HSE06 run on La5Si3O (Fmmm), nitrogen-for-oxygen substitution (N(O)), 1 out of 4 finished: energy of substitution = 3.12 eV
PET-OMat-S (machine-learned potential) run on C15 NbCr2 (Fd-3m), Pd substituting for Cr, 1 in 16 finished: energy of substitution = 0.38 eV